Simulation summary

AuSr₈P₅ (I4̄), point defect O(P) (site 2 of 2), on 1 of 10 sublattice sites by MACE-MPA-0 (machine-learned potential) -> substitutional energy -2.24 eV
CaIrAl4Si2 (P4/mmm), Sr substituting for Ca, 1 in 4 by r2SCAN+SOC -> substitutional energy -0.11 eV